HgRb$_{2}$Br$_{3}$Cl (Cm) | r²SCAN+SOC | unit cell volume: 497.5 Å³ | number of atoms in the cell: 14 | volume per atom: 35.54 Å³
Mo$_{2}$TaN$_{3}$ (Amm2) | PBEsol | unit cell volume (Z = 2): 121.8 Å³
SrAgC$_{2}$O$_{6}$ (C2/c) | r2SCAN | unit cell volume (Z = 4): 542.8 Å³
GeSi$_{5}$ (P3m1) | PET-OMAD-S (machine-learned potential) | unit cell volume (6 atoms): 122.5 Å³ | volume per atom: 20.41 Å³
Sn$_{5}$Si$_{10}$C (P3m1) | PBEsol | unit cell volume: 360.5 Å³ | number of atoms in the cell: 16 | volume per atom: 22.53 Å³
ordered Mg$_{0.5}$Hg$_{0.5}$S (Cm) | LDA | unit cell volume (16 atoms): 374.8 Å³
orthorhombic OsB$_{2}$ (Pmmn) | revTPSS | unit cell volume (6 atoms): 54.18 Å³
Cu$_{2}$Se (Pn$\bar{3}$m) | r2SCAN | unit cell volume (6 atoms): 139.0 Å³
SnRh$_{2}$Hf$_{2}$ (P4/mbm) | r2SCAN | unit cell volume: 183.4 Å³ | number of atoms in the cell: 10
Ag$_{7}$Co (I4/mmm) | PBEsol | unit cell volume (Z = 2): 255.5 Å³
Ga$_{3}$B$_{2}$As$_{4}$Sb (R3m) | PBEsol | unit cell volume (hexagonal axes, 30 atoms): 597.3 Å³ | volume per atom: 19.91 Å³
HfAl3 (I4/mmm) | r2SCAN | unit cell volume: 403.7 Å³ | number of atoms in the cell: 24 | volume per atom: 16.82 Å³
Al$_{5}$GaPAs$_{5}$ (Cm) | PBEsol | unit cell volume (Z = 2): 538.9 Å³ | volume per atom: 22.45 Å³
CaCuZn2Sn (Fmm2) | r2SCAN (remark: doubtful: it relaxed to a cell whose proportions differ from the given one's by over 8%) | unit cell volume: 398.9 Å³ | number of atoms in the cell: 20 | volume per atom: 19.95 Å³
Tl$_{5}$MgLi$_{2}$Na$_{2}$ (P4/mbm) | r2SCAN | unit cell volume (20 atoms): 495.4 Å³ | volume per atom: 24.77 Å³
GaIrTiBe (F$\bar{4}$3m) | PBEsol | unit cell volume (Z = 4): 210.0 Å³ | volume per atom: 13.13 Å³